Simulation summary

r2SCAN run on Sr2BN2I (P21/m) finished: heat capacity at constant volume (50 K) = 46.2 J/(mol K), heat capacity at constant volume (100 K) = 76.2 J/(mol K), heat capacity at constant volume (200 K) = 105.0 J/(mol K), heat capacity at constant volume (298 K) = 118.8 J/(mol K), heat capacity at constant volume (600 K) = 135.6 J/(mol K), heat capacity at constant volume (1000 K) = 143.4 J/(mol K)
r²SCAN+U run on CrLi5Cl8 (Cmmm) finished: heat capacity at constant volume (50 K) = 70 J/(mol K), heat capacity at constant volume (100 K) = 188 J/(mol K), heat capacity at constant volume (200 K) = 290 J/(mol K), heat capacity at constant volume (298 K) = 319 J/(mol K), heat capacity at constant volume (600 K) = 342 J/(mol K), heat capacity at constant volume (1000 K) = 346 J/(mol K)
r2SCAN run on Mo3Cs2O10 (C2/c) finished: heat capacity at constant volume (50 K) = 98 J/(mol K), heat capacity at constant volume (100 K) = 162 J/(mol K), heat capacity at constant volume (200 K) = 240 J/(mol K), heat capacity at constant volume (298 K) = 284 J/(mol K), heat capacity at constant volume (600 K) = 342 J/(mol K), heat capacity at constant volume (1000 K) = 362 J/(mol K)
r²SCAN+U run on Ga4Cr2O9 (P-3c1) finished: heat capacity at constant volume (50 K) = 20 J/(mol K), heat capacity at constant volume (100 K) = 82 J/(mol K), heat capacity at constant volume (200 K) = 202 J/(mol K), heat capacity at constant volume (298 K) = 272 J/(mol K), heat capacity at constant volume (600 K) = 344 J/(mol K), heat capacity at constant volume (1000 K) = 363 J/(mol K)